First-principles data

Formula  Symmetry  System  Functional  Absorption coefficient at 589 nm on HSE06's bands [per μm]  Electronic permittivity by independent particles on HSE06's bands
LuBi2O4Br  P4/mmm  wavelength: 589  HSE06 with independent particles  0  4.99